crystal; symmetry; method; volume of the conventional unit cell [Å³]; number of atoms in the cell
Au2(SeO3)2(SeO4); #36; r²SCAN+rVV10; 871.2; 60